DFT results

VWRe2B4 (vanadium tungsten rhenium boride) in Pmm2 by r2SCAN => cell volume V 78.56 Å³, number of formula units Z 1, volume per atom 9.820 Å³